Simulation summary

Task: estimate the r²SCAN+U result for Co2 F7 Rb2 Tl1 (Imm2).
Answer: nearest neighbours (Co–F) 2.03 Å, nearest neighbours (Rb–F) 2.83 Å and nearest neighbours (Tl–F) 2.90 Å

Q: What does DD-RSH-CAM give for O vacancy in Ta2O3(TeO3)2 (P21/c) (site 4e at 0.28 0.07 0.91) (remark: further charges may be stable)?
A: The transition level above valence band (+2/0) is 3.61 eV and the transition level below conduction band (+2/0) is 2.25 eV.

Q: What does r²SCAN with HSE06 band edges give for a vacant Mg site in As1 Mg1 P1 Si1 (Cc) (remark: further charges may be stable)?
A: The zero phonon line (hole capture at charge -2) is 0.99 eV, the relaxation energy (hole capture at charge -2) is 0.16 eV, the mean phonon energy (hole capture at charge -2) is 30 meV, the lower bound on the Huang Rhys factor (hole capture at charge -2) is 5.2, the classical barrier to nonradiative capture (hole capture at charge -2) is 1.12 eV and the emission peak if radiative (hole capture at charge -2) is 0.84 eV.

Task: estimate the MN15-L result for Bi1 Cd1 Sb1 Te1 (R3m).
Answer: calculated smallest direct gap 0.636 eV

Task: estimate the DFT-r2SCAN result for WRuRhIr (Pmmm).
Answer: formation energy -0.2 eV per atom

Q: What does DFT-HSE06 give for Na1 O8 Sb2 Ta1 (Cmmm)?
A: The calculated band gap is 3.4 eV.

Q: What does DFT-r2SCAN give for Ru2 Si1 Sn1 (P4/mmm)?
A: The plasma frequency is 5.22 eV, the rms Fermi velocity is 7.37 ×10⁵ m/s, the resistivity times mean free path is 14.3 ×10⁻¹⁶ Ω m², the lowest plasma frequency is 4.42 eV, the highest plasma frequency is 5.57 eV and the resistivity times mean free path along best axis is 12.6 ×10⁻¹⁶ Ω m².

Task: estimate the DFT-r2SCAN result for a (1-21)-oriented Cu4 Ni1 S7 Si2 surface (P1) (terminated by 5 S (out of 7 S) over Cu4NiSi2).
Answer: work function 5.3 eV

Q: What does DFT-r2SCAN give for the Ca 2p XPS peak of As2 Ca1 Fe1 Ni1 (I-4m2) (reference: calcium, in space group 225)?
A: The binding energy from the Fermi level is 345.93 eV, the binding energy shift is -0.27 eV, the initial state part of the shift is -0.69 eV and the screening part of the shift is 0.42 eV.

Task: estimate the DFT-r2SCAN result for Cr1 Ir2 Ti3 (P4/mmm).
Answer: volume 14 Å³ per atom

Task: estimate the DFT-r2SCAN result for a self-trapped electron in NaCuTiS3 (Pnma) (remark: no self-trapped carrier was found).
Answer: trapping energy 0.00 eV

Q: What does r²SCAN+U give for Co1 O12 V5 (P1)?
A: The nearest neighbours (V–O) is 1.65 Å and the nearest neighbours (Co–O) is 2.02 Å.